Task: estimate the r2SCAN+rVV10 result for C12H14CdCl4N2 (P21/c).
Answer: electric field gradient (EFG) V_zz at nitrogen nuclei 2.47 ×10²¹ V/m², N-site field-gradient asymmetry parameter 0.05, magnitude of C_Q(N) 1.22 MHz, maximum nitrogen nuclear quadrupole resonance (NQR) frequency 0.932 MHz, electric field gradient (EFG) V_zz at cadmium nuclei -5.05 ×10²¹ V/m² and Cd-site field-gradient asymmetry parameter 0.18

Task: estimate the r2SCAN+rVV10 result for Rb2AgYCl6 (P21/c).
Answer: E above hull 10 meV/atom, cohesive energy 3.89 eV per atom and mass density 3.37 g/cc

Task: estimate the r2SCAN result for Al in dilute solid solution in Ti2Ag (I4/mmm) (remark: it replaces Ag).
Answer: solution enthalpy at the solid solubility limit 0.51 eV and solute-induced volume change -1.0 Å³ per solute atom

Task: estimate the HSE06 result for NH4CsI2 (I4_1/amd).
Answer: computed smallest direct gap 4.74 eV, computed SOC-corrected band gap 4.40 eV and computed minimum direct band gap with spin-orbit coupling 4.40 eV

Task: estimate the r2SCAN+rVV10 result for C6H9AsO6 (R3c).
Answer: electric field gradient (EFG) V_zz at arsenic nuclei -25.7 ×10²¹ V/m², As-site field-gradient asymmetry parameter 0.00, magnitude of C_Q(As) 193 MHz and maximum arsenic nuclear quadrupole resonance (NQR) frequency 96.7 MHz

Q: What does r2SCAN give for Pt6Ga8Al (R-3)?
A: The platinum 5d occupation number per atom is 9.0, the occupied Pt 5d band center relative to the Fermi level is -4.21 eV, the gallium 4s occupation number per atom is 1.1, the occupied Ga 4s band center relative to the Fermi level is -7.46 eV, the gallium 4p occupation number per atom is 2.1 and the occupied Ga 4p band center relative to the Fermi level is -4.48 eV.

Task: estimate the HSE06 result for Fe5(PO4)4 (P-1).
Answer: computed smallest direct gap 1.64 eV

Q: What does HSE06+SOC give for electrons in Li3BS3 (Pnma)?
A: The S at carrier concentration 1e+18 cm⁻³ and T = 300 K is -612 μV K⁻¹, the S at carrier concentration 1e+19 cm⁻³ and T = 300 K is -415 μV K⁻¹, the S at carrier concentration 1e+20 cm⁻³ and T = 300 K is -225 μV K⁻¹ and the S at carrier concentration 1e+21 cm⁻³ and T = 300 K is -79 μV K⁻¹.

Task: estimate the r2SCAN result for Lu(SeO3)Cl (Pnma).
Answer: frequency of the strongest IR mode 655 cm⁻¹, I_IR of the strongest band 979 km/mol, total IR intensity 3408 km/mol and maximum polar-mode LO frequency ω_LO 908 cm⁻¹

Task: estimate the r2SCAN+rVV10 result for the (110) surface of La2InBi5 (Cmmm) (ending in half a plane of InBi over Bi).
Answer: directionally averaged tensile surface stress 0.8 N/m

Q: What does r2SCAN+rVV10 give for Ba3Ir2Zn7 (I4/mmm)?
A: The average volume per atom is 25.9 Å³ per atom.

Task: estimate the r2SCAN result for Ca6Rh2N (P2_1/c).
Answer: computed energy gap 0.00 eV

Task: estimate the r2SCAN result for FeAuAl2 (P4/mmm).
Answer: CIE L* 76, a* coordinate in CIELAB color space 4, CIELAB b* 1 and CIELAB chroma 5

Task: estimate the r2SCAN+U result for FrMnInF6 (Imma).
Answer: n-type DOS effective mass 0.54 m₀, effective density of states for electrons at T = 300 K 1e+19 per cm³, energy offset of the next same-spin conduction band 2.60 eV, hole effective mass 32 m₀, m_dh* 18 m₀ and effective density of states at the valence band edge at 300 K 1.8e+21 per cm³

Task: estimate the r2SCAN result for interstitial N in amorphous Y2O3 (mean over sites) (remark: the same calculation in HSE06 failed its lab check; a learned potential made the glass).
Answer: E(0/+1) - E_VBM 1.22 eV, E(-1/0) - E_VBM 1.61 eV, E(-2/-1) - E_VBM 2.51 eV, E(-3/-2) - E_VBM 1.90 eV, E(-1/+1) - E_VBM 1.42 eV and E(-3/-1) - E_VBM 2.20 eV

Task: estimate the Boltzmann equation in PET-OMat, on a structure that the potential relaxed and DFT didn't result for Sc2IrO6 (P4_2/mnm) (temperature: 300) (remark: without scattering by spins).
Answer: mean lattice thermal conductivity κ_L at 300 K (BTE, machine learning potential) 10.84 W/(m K), maximum directional lattice thermal conductivity κ_lat at T = 300 K (BTE with MLIP force constants) 11.51 W/(m K), lowest principal lattice thermal conductivity (LTC) at 300 K from a phonon BTE calculation with a machine learning potential (MLP) 10.51 W/(m K), lattice thermal conductivity anisotropy ratio κ_max/κ_min at 300 K (BTE, machine-learned potential) 1.09, mean lattice contribution to the thermal conductivity at 300 K with all elements monoisotopic (Boltzmann equation, machine-learnt potential) 10.86 W/(m K) and phonon thermal conductivity along a at 300 K from the BTE with MLIP force constants 10.51 W/(m K)

Task: estimate the r2SCAN+SOC result for Ni3Pt (Cmcm).
Answer: spin magnetization 0.66 T
Experimentally, Ni0.75Pt0.25 (alloy) has a saturation moment per atom of 0.44 μB.

Q: What does r2SCAN give for RbCuO2 (Cmcm)?
A: The n-type DOS effective mass is 4.6 m₀, the effective density of states for electrons at T = 300 K is 2.5e+20 per cm³, the energy distance from the lowest conduction band to the next is 0.00 eV, the hole effective mass is 3.0 m₀, the m_dh* is 8.5 m₀ and the effective density of states at the valence band edge at 300 K is 6.2e+20 per cm³.

Task: estimate the r2SCAN result for Ta3W3Mo2 (Immm).
Answer: stiffness matrix element C44 133 GPa, stiffness matrix element C55 109 GPa and stiffness matrix element C66 80.8 GPa

Task: estimate the r2SCAN+rVV10 result for C14H16CoN6O4S2 (P-1).
Answer: average cobalt spin moment with its induced spin polarisation included 3 Bohr magnetons

Task: estimate the HSE06 result for the (10-12) surface of CaAl2Si2-type BaCd2As2 (P-3m1) (ending in half a plane of Ba over Cd, from the bulk band edges).
Answer: valence band maximum below the vacuum level 3.44 eV

Task: estimate the r2SCAN result for Sc3Ni4B4C3 (I4/mmm).
Answer: 400–700 nm absorption cross section per volume of a sphere in water in the small-particle limit 16 μm²/μm³ and 700–1350 nm absorption cross section per volume of a sphere in water in the small-particle limit 5.8 μm²/μm³

Q: What does r2SCAN give for Al on GaSb(001)?
A: The interfacial energy γ is 0.85 J m⁻².

Task: estimate the SevenNet-l3i5 (machine-learned potential) result for ordered YAs0.5Sb0.5 (R-3m).
Answer: min. optical phonon freq. at Γ (imag. as negative) 103.9 cm⁻¹